Q: What does GGA-PBEsol give for monoclinic Sc₂AlN₃ (space group C2/m)?
A: The cell volume V is 248.1 Å³, the number of atoms in the cell is 24 and the volume per atom is 10.34 Å³.

Q: What does r²SCAN+U+rVV10 give for Cs2CrGeCl6 (space group I4/mmm)?
A: The cell volume V (Z = 2) is 547.0 Å³.

Q: What does DFT-LDA give for hexagonal AlB₂ (aluminum diboride) (space group P6/mmm)?
A: The cell volume V is 24.89 Å³ and the number of formula units Z is 1.

Q: What does r²SCAN give for Zr2Ti3MoN6 (space group Cm)?
A: The cell volume V is 251.6 Å³ and the number of atoms in the cell is 24.

Task: estimate the TM result for tetragonal RhPd₅ (space group P4/mmm).
Answer: cell volume V 87.28 Å³, number of atoms in the cell 6 and volume per atom 14.55 Å³

Q: What does GGA-PBEsol give for orthorhombic WFeCo₂P₂ (space group Pmn2₁)?
A: The cell volume V is 135.0 Å³, the number of atoms in the cell is 12 and the volume per atom is 11.25 Å³.

Q: What does GGA-PBE give for tetragonal Pb₃C₂Ge (space group I-4m2)?
A: The cell volume V (12 atoms) is 284.9 Å³ and the volume per atom is 23.74 Å³.

Q: What does r²SCAN give for rhombohedral Y₂Hf₂N₃ (space group R-3m)?
A: The cell volume V (hexagonal axes, Z = 3) is 314.4 Å³.

Task: estimate the HSE result for rhombohedral NbMo₆ (space group R-3m).
Answer: cell volume V (hexagonal axes) 329.9 Å³, number of formula units Z 3 and volume per atom 15.71 Å³

Q: What does SG4 give for rhombohedral Zr₃O (space group R-3c)?
A: The cell volume V (hexagonal axes) is 419.8 Å³ and the number of atoms in the cell is 24.

Q: What does r²SCAN give for orthorhombic Na₂CaO₂ (space group Pnma)?
A: The cell volume V (Z = 4) is 304.8 Å³.

Q: What does rev-vdW-DF2 give for HfSn2S2Se4 (space group Cm)?
A: The cell volume V (18 atoms) is 451.1 Å³.